Simulation summary

With AM05, we obtain for Al3PAsSb [P3m1] (+2.4% biaxial strain in the (11-20) plane, other dimensions held) a theoretical band gap of 0.3 eV.
With HSE12, we obtain for V5Ag [P2/m, No. 10] a theoretical band gap of 0.0 eV.
Calculations on SrLaAsTe [R3m, No. 160] with HSE06 hybrid DFT yield a theoretical band gap of 1.3 eV.
Calculations on Na2CeTbSe4 [P2/m, No. 10] with HSE06 hybrid DFT (remark: 4f levels left out) yield a theoretical band gap of 2.7 eV.
With r2SCAN+U, we obtain for PbCu2O4 [I41/a] a theoretical band gap of 0.2 eV.
Calculations on YSbS3 [P21/m] with HSE06 hybrid DFT yield a theoretical band gap of 1.4 eV.
Calculations on ZnSeO3 [Pbca] with PBE0 yield a theoretical band gap of 6.5 eV.
With HISS, we obtain for CdAg6Al [P-6m2, No. 187] a theoretical band gap of 0.0 eV.